DFT results

compound	space group	case	method	remark	result
orthorhombic TiLaO3	#62	Se substitutional on O (Se_O) (4-fold site), on 1 of 24 sublattice sites	r²SCAN	-	lattice parameter a 5.582 Å; lattice parameter b 8.201 Å; lattice parameter c 5.579 Å; average distance from the dopant site to its 2 nearest neighbors 2.378 Å; volumetric strain based on volume per atom 3.961 %
Mn6SrGe6	#65	-	r²SCAN	-	shortest Ge–Ge distance 2.46 Å; dNN(Mn–Ge) 2.56 Å; dNN(Sr–Ge) 2.89 Å
Pd3Fe2Mn2	#44	under +4.5% shear between [100] and [010]	r²SCAN	doubtful: it relaxed to a cell whose proportions differ from the given one's by over 8%	magnetic moment per atom 2.1 μ_B/atom
V7Te12	#12	-	r2SCAN+rVV10	-	C11 93.7 GPa; C12 21.9 GPa; C13 23.9 GPa; C22 92.4 GPa; C23 23.0 GPa; C33 56.1 GPa